Formula	Space group	Theory	Ratio of the highest to the lowest resistivity by direction	Phonon-limited resistivity at 300 K along the best direction [μΩ cm]	Resistivity at 300 K of a square wire 8 nm wide [μΩ cm]
BaPdSb2	Cmcm	DFT (PBEsol)	3.99	22.29	35.4